## CoTaB (Pmmn, orthorhombic)
r2SCAN+rVV10 results
cell volume (Z = 10): 323.1 Å³
volume per atom: 10.77 Å³

## MgKSb (P4/nmm, tetragonal)
DFT-PBE results
cell volume V (Z = 2): 195.4 Å³
volume per atom: 32.57 Å³

## GaLi3N2 (I41/amd, tetragonal)
DFT-PBEsol results
volume of the conventional unit cell: 542.3 Å³
number of formula units Z: 8
volume per atom: 11.30 Å³

## ZnNaAs (Pnma, orthorhombic)
HSE06+D3 results
unit cell volume: 218.5 Å³
number of atoms in the cell: 12

## PdPt2Ni8Mn (Amm2, orthorhombic)
DFT-PBEsol results
unit cell volume (Z = 2): 282.6 Å³

## TiF4 (I4/mmm, tetragonal)
DFT-r2SCAN results
volume of the conventional unit cell: 122.3 Å³
number of atoms in the cell: 10
volume per atom: 12.23 Å³

## In3AgN2Se2 (P-4m2, tetragonal)
DFT-r2SCAN results
volume of the unit cell (Z = 1): 167.8 Å³

## PbSnCrHf6 (P-6, hexagonal)
OFR2 results
unit cell volume (Z = 1): 186.7 Å³
volume per atom: 20.74 Å³